PBEsol run on AgPb (P4/mmm, no. 123) (remark: doubtful: the cell and its end members may not have kept one structure) finished: mixing energy relative to Pb and Ag in the Fm3̄m structure = 114.7 meV per atom